compound & symmetry & system & theory & remark & result \\
\hline
Cmcm Hf3AlN(001) on P4mm BaTiO3(110) & - & - & r2SCAN+rVV10 & this method failed a lab check: work of separation & work of separation 2.73 J/m² \\
LuS(100) on Lu$_{2}$WO$_{6}$(100) & - & - & r2SCAN+rVV10 & this method failed a lab check: work of separation & work of separation 2.05 J/m² \\
Y3NiO6 & Cmc21 & - & r2SCAN+U & - & largest atomic moment 1.88 μB; magnetisation 0.26 T; lead of parallel spins over the best other order 3 meV per magnetic atom \\
MgCd3HgSeTe4 & Cm & - & r2SCAN+D3(BJ) & doubtful: it includes the strain energy of another functional's geometry & energy of mixing from Cd4HgSeTe4 and Mg4HgSeTe4 in the Imm2 structure 6.081 meV/atom \\
Y(0001)–ML MoSSe (S side down) interface & - & - & r2SCAN+rVV10 & - & unrelaxed work of separation 2.193 J/m²; spacing 2.207 Å; work function of the contact 3.331 eV; change of vacuum level on adding the sheet 0.867 eV \\
ZTO glass (Zn:Sn = 52:48) & - & - & r2SCAN with HSE06's shift & a learned potential made the glass & refractive index at 633 nm 2.076 \\
indium aluminum fluoride InAlF$_{4}$ & P4/mmm, no. 123 & - & r²SCAN & - & mean electron mass 0.55 electron masses \\
CaMgGeO$_{4}$ olivine & - & - & r²SCAN & - & electrons per atom (filled shells, Ge 4s) 0.5; band centre from the valence band top (filled shells, Ge 4s) -5.97 eV; electrons per atom (filled shells, Ge 4p) 1.0; band centre from the valence band top (filled shells, Ge 4p) -3.20 eV; electrons per atom (filled shells, O 2p) 5.2; band centre from the valence band top (filled shells, O 2p) -1.55 eV \\
TlHgCoCl5 & C2/c & - & r2SCAN+U+rVV10 & - & calculated least direct gap 2.35 eV; calculated band gap with spin-orbit coupling 2.33 eV \\
CeCoCl6 & P-1 & - & r2SCAN+U+rVV10 shifted to the HSE06 gap & - & refractive index at long wavelengths 2.00; electronic permittivity 4.00; refractive index at 589 nm 2.14; birefringence at long wavelengths 0.149; birefringence at 589 nm 0.214; onset of direct absorption at 1 per μm 2.70 eV \\
cobalt nickel arsenide CoNiAs & P$\bar{6}$2m, no. 189 & - & GGA-PBEsol & - & volume 11.7 Å³ per atom \\
CuSbS$_{3}$ & R$\bar{3}$, no. 148 & hole transport & r2SCAN+SOC & The undoped crystal's own electrons and holes change the coefficient by 10 μV/K or more up to 10¹⁸ per cm³ at 300 K, up to 10¹⁹ at 600 K and up to 10²⁰ at 900 K, and the second set's often at heavier doping and lower temperature too. Those values, of which some even have their sign reversed, hang on the gap, and on giving electrons and holes the same relaxation time. r2SCAN usually makes a gap too narrow. HSE06 gives these bands a gap of 0.86 eV & highest power factor over relaxation time (300 K) 21 ×10¹⁰ W/(m K² s); highest power factor over relaxation time (600 K) 48 ×10¹⁰ W/(m K² s); highest power factor over relaxation time (900 K) 73 ×10¹⁰ W/(m K² s) \\
Sc$_{3}$Au$_{4}$Zn$_{2}$ intermetallic & Amm2, no. 38 & - & r²SCAN & - & field gradient Vzz (Zn) 2.09 ×10²¹ V/m²; field gradient's asymmetry (Zn) 0.65; quadrupole coupling size (Zn) 6.16 MHz; highest NQR line (Zn) 1.73 MHz \\
SnGeSe2 & Pmn21 & at 300 K & r2SCAN+rVV10 & - & lattice thermal conductivity 2.3 W/(m K); isotopically pure lattice thermal conductivity 2.4 W/(m K); lattice thermal conductivity in 100 nm grains 1.8 W/(m K); lattice thermal diffusivity 1.5 mm²/s; isochoric heat capacity 1.58 MJ/(m³ K); heat capacity weighted anharmonic linewidth percent of frequency 1.4 \\
TaMoN & P4/nmm & - & r²SCAN & Its bands change steeply within kT of the Fermi level, as in a semimetal, so the values depend strongly on where the functional puts the bands' edges & plasma energy (a) 6.6 eV; plasma energy (c) 2.0 eV \\
SrHfSiO$_{5}$ & C2/c, no. 15 & - & HSE & - & calculated least direct gap 6.56 eV \\
soddyite (U$_{2}$SiO$_{8}$·2H$_{2}$O) & - & - & r²SCAN & - & rms displacement at 298 K (Si, a) 0.089 Å; rms displacement at 298 K (Si, b) 0.069 Å; rms displacement at 298 K (Si, c) 0.071 Å; rms displacement at 298 K (O, a) 0.125 Å; rms displacement at 298 K (O, b) 0.130 Å; rms displacement at 298 K (O, c) 0.112 Å \\
NbRu2Al & Fm-3m & Fe substituting for Al, 1 in 8 & GGA-PBEsol & - & substitution energy 2.41 eV \\
scandium nickel telluride Sc$_{12}$Ni$_{6}$Te & Im$\bar{3}$, no. 204 & - & r²SCAN & - & wavelength (dip in reflectance) 670 nm; reflectance (dip in reflectance) 48 % \\
Cs$_{2}$Li$_{2}$GeCl$_{6}$ & C2/m, no. 12 & - & HSE & - & calculated least direct gap 4.69 eV; calculated band gap with spin-orbit coupling 4.37 eV \\
gallium telluride Ga$_{2}$Te$_{5}$ & P2$_{1}$/c, no. 14 & - & strained cells' levels (r2SCAN, without spin-orbit coupling) & - & holes' deformation potential 2.4 eV \\
Rb2NaLiTe2 & P-4m2 & on the lattice of Cs2NaLiTe2 & GGA-PBEsol & - & mean distance to the nearest neighbour 3.315 Å; mean distance from the Rb site to its 9 nearest neighbours 3.813 Å \\
Mn$_{3}$Ru$_{4}$Al intermetallic & Pmmm, no. 47 & - & r²SCAN & - & resistivity times mean free path along worst axis 17.9 ×10⁻¹⁶ Ω m²; spin polarisation of current 25 % \\
C$_{13}$H$_{13}$N$_{3}$OS & P2$_{1}$, no. 4 & - & r2SCAN+rVV10 & - & nearest neighbours (C–C) 1.37 Å; nearest neighbours (C–S) 1.68 Å \\
yttrium manganese iridium germanide Y$_{2}$MnIr$_{4}$Ge$_{3}$ & P$\bar{4}$m2, no. 115 & - & r²SCAN & - & resistivity times mean free path along worst axis 42.9 ×10⁻¹⁶ Ω m² \\
Ba$_{2}$CaB$_{6}$O$_{12}$ & R$\bar{3}$, no. 148 & at 300 kelvin & r²SCAN & - & median free path (heat carriers) 22 nm; median speed (heat carriers) 2.8 km/s; median lifetime (heat carriers) 5.5 ps \\
SrZnMn(PO4)2 & P-1 & - & r2SCAN+U & - & bulk modulus 84 GPa \\
indium aluminum chloride InAlCl$_{4}$ & P2$_{1}$/c, no. 14 & (011) slab & r²SCAN & - & surface energy 0.08 J/m² \\
europium ytterbium niobium oxide Eu$_{2}$YbNbO$_{6}$ & P2$_{1}$/c, no. 14 & - & r²SCAN & - & net moment 1.30 μB per atom \\
Ni$_{2}$SiGe & Fm$\bar{3}$m, no. 225 & at a pressure of 12 GPa & DFT-LDA & - & volume 10.9 Å³ per atom \\
chromium titanium tantalum oxide CrTiTaO$_{6}$ & P4$_{2}$nm, no. 102 & - & r2SCAN+U & - & sizes of spin moments (with spin-orbit coupling, Cr) 2.42 μB \\
Li2RuO4 & P4122 & - & r²SCAN & - & net moment 0.29 μB per atom \\